compound, space group, functional, result
CaLa2Ni3Pt6, R-3m, r2SCAN, elastic stiffness constant C11 244 GPa; elastic stiffness constant C12 120 GPa; elastic stiffness constant C13 103 GPa; elastic stiffness constant C33 243 GPa; elastic stiffness constant C44 50.3 GPa; elastic stiffness constant C14 9.3 GPa
Ir3PtAl4, P4/mmm, r2SCAN, elastic stiffness constant C11 429 GPa; elastic stiffness constant C12 112 GPa; elastic stiffness constant C13 194 GPa; elastic stiffness constant C33 277 GPa; elastic stiffness constant C44 117 GPa; elastic stiffness constant C66 118 GPa
PrRu2B2, Fddd, r2SCAN, elastic stiffness constant C11 238 GPa; elastic stiffness constant C12 149 GPa; elastic stiffness constant C13 163 GPa; elastic stiffness constant C22 314 GPa; elastic stiffness constant C23 106 GPa; elastic stiffness constant C33 259 GPa
Ba6Bi2PN, P21/c, r2SCAN+rVV10, elastic stiffness constant C44 18.1 GPa; elastic stiffness constant C55 16.3 GPa; elastic stiffness constant C66 17.4 GPa; elastic stiffness constant C15 1.3 GPa; elastic stiffness constant C25 1.2 GPa; elastic stiffness constant C35 -3.1 GPa